Ru3O8 in P2_1/c, monoclinic / PBEsol+DMFT at 600 K / magnetic ions' share of the states at the poorer edge of the gap by DMFT, taken as 0 if there is no gap or a wide band sets it: 0.00 %
TaRu7 in P-6m2 / r²SCAN+DMFT at 600 K with a fixed double counting / magnetic ions' share of the states at the poorer edge of the gap by DMFT, taken as 0 if there is no gap or a wide band sets it: 0.00 %
TaMoMn4Al2 in P4/mmm, tetragonal, double counting: fixed, bands: pbesol, kelvin: 600 / PBEsol+DMFT at 600 K with a fixed double counting / magnetic ions' share of the states at the poorer edge of the gap by DMFT, taken as 0 if there is no gap or a wide band sets it: 0.00 %
Pd6Cu7 in P63/mmc / r²SCAN+DMFT at 600 K with a fixed double counting / magnetic ions' share of the states at the poorer edge of the gap by DMFT, taken as 0 if there is no gap or a wide band sets it: 0.00 %